DFT results

- IrNaS2 (P-3m1), (10-10) facet, 9.4 Å thick: r2SCAN meta-GGA surface ionization energy 4.63 eV